First-principles data

RbK2InCl4 in P2/m | DFT-LDA (remark: doubtful) | direction-averaged hole mass m_h (harmonic mean) 3.628 m_0
InGa₄N₅ in I-4m2 | r2SCAN+SOC (remark: doubtful) | direction-averaged hole mass m_h (harmonic mean) 0.341 m_0
Ba₂TiPbO₆ in Amm2 | DFT (PBEsol) (remark: doubtful) | direction-averaged hole mass m_h (harmonic mean) 0.904 m_0
Sc₂O₂Se in P-3m1 | DFT (r2SCAN) | direction-averaged hole mass m_h (harmonic mean) 0.498 m_0 | Voigt–Reuss–Hill shear modulus 76.64 GPa | isotropic Young's modulus in the Voigt–Reuss–Hill (VRH) scheme 193.8 GPa | elastic stiffness c11 225.9 GPa | elastic stiffness c12 91.65 GPa
MgYCuP₂ in P3m1 | DFT (r2SCAN) | direction-averaged hole mass m_h (harmonic mean) 0.277 m_0
GeBr₄ in I-42m, at 1.5 GPa | r2SCAN+D3(BJ)-ATM | direction-averaged hole mass m_h (harmonic mean) 1.542 m_0
PbCd₂Se₃ in Imm2 | DFT (PBEsol) (remark: doubtful) | direction-averaged hole mass m_h (harmonic mean) 0.891 m_0
GaB2P3 in Imm2 | DFT (r2SCAN) | direction-averaged hole mass m_h (harmonic mean) 0.272 m_0
C₂H₆Zn in P2₁/c, at the lattice parameters of C₂H₆Cd | r2SCAN+D3(BJ) (remark: doubtful) | direction-averaged hole mass m_h (harmonic mean) 2.566 m_0
Cd₂TaN₃ in C2/m, +0.8% [100] uniaxial strain | DFT (PBEsol) (remark: doubtful) | direction-averaged hole mass m_h (harmonic mean) 0.587 m_0
In2Al5P7 in R3m | DFT-LDA | direction-averaged hole mass m_h (harmonic mean) 0.404 m_0
Y2AsPSe8 in C2 | rVV10 (remark: doubtful) | direction-averaged hole mass m_h (harmonic mean) 1.128 m_0
Sr₂CaSe₃ in Cmcm, shear strain of +2.25% between the [001] and [010] directions | DFT (r2SCAN) | direction-averaged hole mass m_h (harmonic mean) 0.403 m_0 | elastic strain energy 1.066 meV atom⁻¹ | shear stress 0.510 GPa
Hf3TeSe5 in P31m | rVV10 | direction-averaged hole mass m_h (harmonic mean) 0.239 m_0 | Voigt–Reuss–Hill shear modulus 21.68 GPa | isotropic Young's modulus in the Voigt–Reuss–Hill (VRH) scheme 53.38 GPa | elastic stiffness c11 103.3 GPa | elastic stiffness c12 21.83 GPa
LiCa2AlSe4 in I-4 | DFT (r2SCAN) | direction-averaged hole mass m_h (harmonic mean) 2.015 m_0 | Voigt–Reuss–Hill shear modulus 8.29 GPa | isotropic Young's modulus in the Voigt–Reuss–Hill (VRH) scheme 22.97 GPa | elastic stiffness c11 51.64 GPa | elastic stiffness c12 32.93 GPa
CdHgGe₂P₃As in P1 | DFT (r2SCAN) | direction-averaged hole mass m_h (harmonic mean) 0.103 m_0
ScTaIr₂Sb₂ in Pmn2₁ | DFT (r2SCAN) (remark: doubtful: the result may have an error that comes from the set-up or the analysis) | direction-averaged hole mass m_h (harmonic mean) 0.667 m_0
pyrite-type SiN₂ | r2SCAN+rVV10 (remark: doubtful) | direction-averaged hole mass m_h (harmonic mean) 0.705 m_0
BeCd₃S₄ in I-42m, +2% strain along [110], no Poisson relaxation | TASK | direction-averaged hole mass m_h (harmonic mean) 0.528 m_0
perovskite KNiF3 in Pm-3m, +1.5% biaxial strain in the (001) plane, other dimensions held | DFT (PBEsol) (remark: doubtful) | direction-averaged hole mass m_h (harmonic mean) 8.377 m_0
Ga₂TeS in P6₃mc | SCAN+rVV10 | direction-averaged hole mass m_h (harmonic mean) 0.284 m_0
SrPbSn₂O₆ in Imm2 | DFT (PBEsol) | direction-averaged hole mass m_h (harmonic mean) 1.668 m_0 | Voigt–Reuss–Hill shear modulus 65.46 GPa | isotropic Young's modulus in the Voigt–Reuss–Hill (VRH) scheme 171.7 GPa | Poisson's ratio from the Hill-averaged bulk and shear moduli 0.312 | longitudinal sound speed in the polycrystalline material 5.547 km s⁻¹
F in Fmmm | TASK (remark: doubtful) | direction-averaged hole mass m_h (harmonic mean) 5.065 m_0
cubic perovskite KMnCl₃, -2% biaxial strain parallel to (111) | DFT (PBEsol) (remark: doubtful) | direction-averaged hole mass m_h (harmonic mean) 0.956 m_0